YFeAsO6 (space group P1)
functional: r²SCAN+U+rVV10
formation energy: -2.2 eV per atom

Fe2Co3Ge (space group P-3m1)
functional: DFT-r2SCAN
volume: 12 Å³ per atom

TiO (space group P-62m), neutral Ti vacancy, site 2d at 1/3 2/3 0.5, Ti-rich
functional: r²SCAN+U
unrelaxed formation energy: 2.14 eV
change of net moment: 2.3 μB

ordered V2In0.5Ga0.5N (space group P-6m2)
functional: DFT-r2SCAN
resistivity times mean free path along worst axis: 170 ×10⁻¹⁶ Ω m²

Ni7AlGe2 (space group I4/mmm)
functional: DFT-r2SCAN
field gradient Vzz (Al): -0.65 ×10²¹ V/m²
field gradient's asymmetry (Al): 0.00
quadrupole coupling size (Al): 2.31 MHz
highest NQR line (Al): 0.694 MHz
field gradient Vzz (Ge): -0.11 ×10²¹ V/m²
field gradient's asymmetry (Ge): 0.00

LaAu (space group Pnma)
functional: PET-OMATPES (a learned potential that was trained on r²SCAN), at its own relaxed structure and not DFT's
volume: 28 Å³ per atom

La3Zn2Al7 (space group R-3m)
functional: DFT-r2SCAN
reflectance (450 nm): 64 %
reflectance (550 nm): 65 %
reflectance (633 nm): 65 %
reflectance (650 nm): 65 %

ZrMoSb4 (space group Cm)
functional: DFT-r2SCAN
interband ε2 (3 eV): 20
interband ε2 (5 eV): 14

Sc4IrZn3 (space group P4/mmm)
functional: DFT-r2SCAN
absorption of a small sphere in water (400 to 700 nm): 19 μm²/μm³
absorption of a small sphere in water (700 to 1350 nm): 7.5 μm²/μm³

Y2Au4Zn5 (space group Fmmm)
functional: DFT-r2SCAN
elastic constant (C11): 180 GPa
elastic constant (C12): 78.7 GPa
elastic constant (C13): 76.2 GPa
elastic constant (C22): 166 GPa
elastic constant (C23): 71.8 GPa
elastic constant (C33): 170 GPa

Li2HfO3 (space group C2/c), C on O's site, site 8f at 0.23 0.42 0.51, in the growth that favours it most
functional: r²SCAN with HSE06 band edges
remark: further charges may be stable
formation energy with Fermi level at valence band top (charge -2): 11.49 eV

Cs3Rb2AuBi2 (space group R-3m), neutral point defect V_Cs (next to 6 Bi, 2 Cs and 6 Rb), 32-atom cell
functional: r²SCAN+D4
net spin moment of the cell: 1 μB
largest spin moment on one atom: 0.045 μB

ScMgPd2 (space group Fm-3m)
functional: DFT-r2SCAN
nearest neighbours (Mg–Pd): 2.80 Å
nearest neighbours (Sc–Pd): 2.80 Å

BaLaAu2 (space group P2_1/m)
functional: DFT-r2SCAN
colour CIELAB (L*): 77
colour CIELAB (a*): -2
colour CIELAB (b*): 21
colour CIELAB (C*): 21

monoclinic WO2 (space group P21/c)
functional: r²SCAN+U
gap slope with pressure: -4.5 meV/GPa
computed gap slope with log volume: 1.04 eV
computed least direct gap slope with log volume: 0.86 eV
log moment slope with log volume: 4.15
hydrostatic bulk modulus: 231 GPa

Tl3Tb2DyTe6 (space group C2/m)
functional: r²SCAN+rVV10 shifted to the HSE06 gap
remark: 4f levels left out
computed onset above band gap: 1.37 eV
onset of direct absorption at 10 per μm: 2.82 eV
direct absorption at 589 nm: 0.095 per μm
efficiency of an ideal solar cell 0.5 μm thick by direct absorption: 5.3 %